Simulation summary

crystal  space group  case  method  width of the defect's emission band at half its height, at 300 K [eV]  defect's Huang-Rhys factor
Al2PI2Br  I-4  Te on I's site  the study of a defect (r2SCAN, along one configuration coordinate)  0.35  11.0
BiCoC3O3  #141  Pd_{Co}  the study of a defect (r2SCAN+rVV10, along one configuration coordinate)  0.36  5.4